* Li₄AgTiSi₂O₉ (No. 99): r²SCAN calculated density 3.43 g cm⁻³, cohesive energy E_c 5.34 eV atom⁻¹